Computed values

Within r²SCAN, Zn$_{2}$Pt$_{4}$ZrHf (P4/mmm) is found to have a minimum Hf–Pt interatomic distance of 2.79 Å, a minimum Pt–Zn interatomic distance of 2.79 Å and a minimum Zr–Pt interatomic distance of 2.82 Å.
AgMg$_{3}$Ca (Cmmm) was studied in r²SCAN, where its imaginary dielectric function ε$_{2}$ (interband only) at 0.5 eV equals 84, its imaginary dielectric function ε$_{2}$ (interband only) at 0.75 eV equals 45, its imaginary dielectric function ε$_{2}$ (interband only) at 1 eV equals 29, its imaginary dielectric function ε$_{2}$ (interband only) at 1.25 eV equals 26, its imaginary dielectric function ε$_{2}$ (interband only) at 1.5 eV equals 28 and its imaginary dielectric function ε$_{2}$ (interband only) at 2 eV equals 10.